At the vdW-DF-cx level, ZnHg2STe2 (P3m1) shows a unit cell volume of 180.4 Å³ and a number of formula units Z of 1.
At the rSCAN level, TaNbAsP (Imm2, #44) shows a unit cell volume of 132.7 Å³ and a number of formula units Z of 2.
At the r2SCAN meta-GGA level, Al<sub>3</sub>Ga<sub>2</sub>As<sub>5</sub> (Imm2, #44) shows a cell volume of 456.8 Å³ and a number of atoms in the cell of 20.
At the MACE-MPA-0 (machine-learned potential) level, TaTiW<sub>2</sub> (Imm2, #44) shows a unit cell volume of 133.1 Å³ and a number of formula units Z of 2.
According to DFT (PBE), Sn<sub>2</sub>SSe (P3m1, #156) has a unit cell volume (4 atoms) of 114.5 Å³ and a volume per atom of 28.63 Å³.
At the PBE+D3 level, Ag<sub>2</sub>CO<sub>3</sub> (silver(I) carbonate) (P1, #1) shows a conventional cell volume (18 atoms) of 234.5 Å³.
At the DFT (PBEsol) level, ErCoC (P4<sub>2</sub>/mmc, #131) shows a cell volume V (6 atoms) of 85.52 Å³ and a volume per atom of 14.25 Å³.
According to r²SCAN+U, Mn<sub>2</sub>OCl<sub>2</sub> (Fdd2, #43) has a volume of the conventional unit cell of 769.2 Å³, a number of atoms in the cell of 40 and a volume per atom of 19.23 Å³.